Calculated properties

formula; space group; method; result
CuSiP2; I-42d; GGA-PBEsol; "conventional cell volume 280.0 Å³; number of formula units Z 4"
SrZr2O5; C2/m; r2SCAN meta-GGA; "conventional cell volume (Z = 4) 449.0 Å³; volume per atom 14.03 Å³"
SrCdO2; P4/mmm; r2SCAN meta-GGA; "conventional cell volume 60.24 Å³; number of atoms in the cell 4"
MgPd2Cd3; P6/mmm; HSEsol; "conventional cell volume 118.0 Å³; number of formula units Z 1"